Computed values

Formula; Space group; System; Theory; Remark; Result
O6Y3Zr; R-3, No. 148; -; r²SCAN+rVV10; -; magnetic moment 0.0 μB per atom
perovskite yttrium scandate; -; hydrogen interstitial (H_{i}); hybrid DFT (HSE06); further charges may be stable; "transition level above valence band (+1/-1) 4.10 eV; transition level below conduction band (+1/-1) 2.23 eV"